Simulation summary

crystal & symmetry & method & lowest Γ-point phonon frequency excluding acoustic modes (imaginary reported as negative) [1/cm] \\
\hline
Co4Fe3 & No. 146 & EAM (force field) & 149.8 \\